We ran DFT-r2SCAN on orthorhombic SrNiRh (Imma, no. 74) and found that its logarithmic volume derivative of the magnetic moment is 6.50 and its bulk modulus is 97.1 GPa.

We ran DFT-r2SCAN on monoclinic La4Ga2Si5 (P2/m, no. 10) and found that its wavelength of the dip in R(λ) is 390 nm and its reflectivity at the dip wavelength is 46 %.

When monoclinic Y3Cu2Sn4 (C2/m, no. 12) is calculated with DFT-r2SCAN, the zz component of the Cu electric-field-gradient tensor in its principal axis system is 1.60 ×10²¹ V/m², the copper electric field gradient (EFG) asymmetry parameter is 0.05, the magnitude of the Cu quadrupole coupling constant is 8.51 MHz and the highest nuclear quadrupole resonance frequency of copper is 4.26 MHz.

When hexagonal Zn3O (P-6m2, no. 187) is calculated with DFT-r2SCAN, the density ρ is 7.07 g/cm3, the signed distance to the hull of all other phases (positive above) is 279 meV/atom, the cohesive energy Ec is 2.35 eV/atom and the density of states at the Fermi energy is 0.15 per eV per atom.